First-principles data

DFT (PBE) predicts that N6Ta5 in No. 193 has a unit-cell volume of 246.4 Å³ and a number of atoms in the cell of 22.

r²SCAN+rVV10 predicts that Na4O12Ti5 in No. 147 has a unit-cell volume of 231.2 Å³ and a number of formula units Z of 1.

DFT (PBEsol) predicts that Cu5Fe3 in No. 99 has a unit-cell volume (Z = 1) of 90.63 Å³.

r2SCAN meta-GGA predicts that Ge2Mn2U in No. 139 has a unit-cell volume of 182.5 Å³ and a number of formula units Z of 2.

SevenNet-0 (machine-learned potential) predicts that Ti4Ni7AgAl4 in P-43m has a unit-cell volume (16 atoms) of 211.3 Å³.

HSE06 hybrid DFT gives Au4Cs2PSb in No. 119 a unit-cell volume of 620.5 Å³, a number of atoms in the cell of 16 and a volume per atom of 38.78 Å³.

OFR2 predicts that BaCaGa2Zn2 in No. 164 has a unit-cell volume (6 atoms) of 140.5 Å³.

r2SCAN meta-GGA predicts that Na3MoO4Cl in P4/nmm has a unit-cell volume (Z = 2) of 295.0 Å³.

DFT (PBE) gives Li2MoF6 in P42/mnm a unit-cell volume of 210.8 Å³, a number of atoms in the cell of 18 and a volume per atom of 11.71 Å³.

r2SCAN meta-GGA predicts that Nb2O6Ta in No. 136 has a unit-cell volume of 213.8 Å³, a number of atoms in the cell of 18 and a volume per atom of 11.88 Å³.

r²SCAN+rVV10 gives TlTaS3 in Pnma a unit-cell volume of 459.8 Å³ and a number of formula units Z of 4.

r²SCAN+rVV10 gives AlLa2Se5 in No. 1 a unit-cell volume of 1260 Å³ and a number of atoms in the cell of 48.

r2SCAN meta-GGA predicts that LiAgCu2I4 in I-42m has a unit-cell volume (Z = 2) of 488.0 Å³ and a volume per atom of 30.50 Å³.

r2SCAN meta-GGA predicts that AlAu2SnSr in No. 129 has a unit-cell volume (10 atoms) of 231.1 Å³ and a volume per atom of 23.11 Å³.

r2SCAN meta-GGA gives AlO3Tm perovskite a unit-cell volume of 198.0 Å³ and a number of formula units Z of 4.

DFT (PBEsol) gives K2LiNaSeTe in No. 24 a unit-cell volume of 699.5 Å³ and a number of atoms in the cell of 24.